Within r2SCAN, Na3ScGe2O7 (Pnma, #62) is found to have a V/N of 13.3 Å^3/atom. Al2B2N3As (R3m) (at 1 GPa) was studied in PBE+D4, where its V/N equals 10.1 Å^3/atom.